DFT results

the (110) AuRu₄Sc₅ surface (space group P4/mmm) (9.1 Å thick film) was studied in HSE12, where its density of states within about 0.2 eV of the Fermi energy equals 0.530 states/eV per atom.

Within r2SCAN, BTa₂ (space group R3m) is found to have a density of states within about 0.2 eV of the Fermi energy of 0.567 states/eV per atom, a ħω_p (directional average) of 3.771 eV, a Drude ħω_p (ab-plane component) of 4.470 eV, a Drude ħω_p (c-axis component) of 1.643 eV, a direction-averaged ρλ of 14.16 10⁻¹⁶ Ω m² and a ρλ figure of merit for basal-plane transport of 10.27 10⁻¹⁶ Ω m².